Task: estimate the r2SCAN result for Be-doped (10^18.55 cm⁻³) GaAs alloyed with 25% AlAs and grown at 400 °C with an anion share of 0.5 (remark: in holes, at the solubility limit).
Answer: log₁₀(doping limit/cm⁻³) 19.54

Q: What does r2SCANh give for half-Heusler LiMgSb?
A: The E_form is -0.73 eV/atom.

Task: estimate the r2SCAN result for hexagonal Zr-Be-Zn compound Zr3Be5Zn (P-62m, #189).
Answer: bulk elastic modulus 122 GPa

Q: What does r2SCAN give for orthorhombic Li2TlLuO4 (lithium thallium lutetium oxide) (Pmc21, #26)?
A: The ε_inf is 4.37, the frequency of the lowest-lying optical mode is 47 cm-1, the wavenumber of the highest vibrational mode at the Brillouin zone center with TO–LO splitting is 678 cm-1 and the ν(Li) for oscillation in unison with its own images is 430 cm-1.

Task: estimate the r2SCAN result for antiperovskite InLa3O (Pm-3m, #221) (remark: the magnetic order is undecided).
Answer: magnetic moment per atom 0.04 Bohr magnetons per atom

Task: estimate the r2SCAN+rVV10 result for trigonal Al2As2Na2O7 (P-3m1, #164).
Answer: density ρ 3.15 g/cm³, energy relative to the most stable decomposition products 27 meV per atom and cohesive energy E_c 5.04 eV/atom

Q: What does vdW-DF-cx give for orthorhombic CsTh2Te6 (cesium thorium telluride) (Immm, #71)?
A: The magnetic moment per atom is 0.00 Bohr magnetons per atom.

Task: estimate the PW91 result for cubic boron nitride (BN) (F-43m, #216).
Answer: hole eff. mass (directional harmonic avg.) 0.524 m_e

Q: What does r2SCAN+rVV10 give for tetragonal CsRe2P2 (cesium rhenium phosphide) (I4/mmm, #139) (remark: the magnetic order is undecided)?
A: The magnetic moment per atom is 0.11 Bohr magnetons per atom.

Task: estimate the r2SCAN+rVV10 result for Bi2OCl2F2 (C2/m).
Answer: density ρ 6.62 g/cm³ and cohesive energy E_c 3.60 eV/atom

Q: What does PBE give for a neutral Ag vacancy (3-fold site) in Ag5HgSbO6 (P-31c) (26-atom cell) (remark: doubtful)?
A: The net spin magnetic moment per cell is 0.309 μB and the maximum atom-resolved spin moment is 0.026 μB.

Task: estimate the PBEsol result for CaZn2P2 (P-3m1).
Answer: c33 128.1 GPa, c44 38.87 GPa, polycrystalline Poisson's ratio ν (Hill average) 0.233, isotropic aggregate V_P 5.788 km/s, isotropic aggregate V_S 3.413 km/s and Debye temperature from elastic constants 425.4 K

Q: What does r2SCAN+rVV10 give for triclinic ordered GaSn0.5Si0.5S3 (P1, #1)?
A: The E_form is -0.73 eV/atom.

Task: estimate the PBE result for W2CrB6 (Cmcm) (no spin).
Answer: E_form -0.31 eV/atom

Q: What does PBEsol give for trigonal AlP2Sb (P3m1, #156)?
A: The lowest zone-center optical phonon frequency (negative if imaginary) is 37.92 cm-1.

Q: What does r2SCAN, averaged at 300 K give for delafossite AlAuO2 (R-3m, #166)?
A: The mean hole effective mass m_h* is 0.55 m_e.

Q: What does r2SCAN+rVV10 give for orthorhombic Zn2CoSe3·8H2O (Pmn21, #31)?
A: The V/N is 11.8 Å3/atom.

Task: estimate the PBEsol result for bcc vanadium.
Answer: electronic DOS in a window of about ±0.4 eV centered on the Fermi energy 1.559 states/eV per atom

Q: What does r2SCAN+rVV10 give for monoclinic uranyl metavanadate (UV2O8) (C2/m, #12)?
A: The calculated minimum direct band gap is 1.59 eV.

Q: What does PBE+D3(BJ) give for cubic indium(III) antimonide (InSb) (Pa-3, #205)?
A: The electronic DOS in a window of about ±0.4 eV centered on the Fermi energy is 0.176 states/eV per atom.

Task: estimate the PBE result for orthorhombic SrSnS3 (strontium tin sulfide) (Pnma, #62).
Answer: V/N 23.4 Å3/atom

Q: What does PBE give for tetragonal Sc-Ti-Fe-Al compound ScTi2Fe2Al3 (P4mm, #99)?
A: The maximum local moment m_max is 0.18 μB, the net magnetization is 0.02 T, the absolute value of the spin polarization at E_F is 19 % and the energy of the lowest non-ferromagnetic order relative to the ferromagnetic state is 0.0 meV per magnetic atom.

Q: What does r2SCAN+rVV10 give for corundum-type Ti2O3 (R-3c)?
A: The isochoric thermal pressure coefficient γ_V at 300 K from r²SCAN is 4.02 MPa/K.

Task: estimate the HSE06@PBE result for dolomite-type Cd0.5Mg0.5CO3 (R-3, #148).
Answer: calculated electronic band gap 5.67 eV